Calculated properties

compound & space group & system & functional & d_max from La to its first coordination shell [Å] \\
\hline
AgCoLa2 & P21/m, no. 11 & +0.75% [010] uniaxial strain & DFT-r2SCAN & 2.992 \\